First-principles data

In experiments on ThSb (Pm-3m), the bulk modulus is 99 GPa (8-coordinate, high-pressure phase). When B2 ThSb is calculated with r²SCAN+rVV10, the logarithmic volume derivative of the magnetic moment is 2.49 and the B is 84.9 GPa.